compound, space group, system, theory, energy of occupied surface states above the valence band maximum [eV], lowest empty surface level below the bottom of the conduction band [eV], mean of the two principal surface stresses (tension positive) [N/m]
Ca2B2O5, P21/c, "(10-4) surface, ending in O over 2 O", DFT-r2SCAN, 0.32, 0.22, 0.4
Sr6YGa(BO3)6, R-3, "(31-42) surface, ending in Sr (out of Sr3B3O4) over O, half a plane of O, half a plane of O, Sr2B3O4 (out of Sr3B3O4) and 2 O", DFT-r2SCAN, 1.18, 0.86, 0.2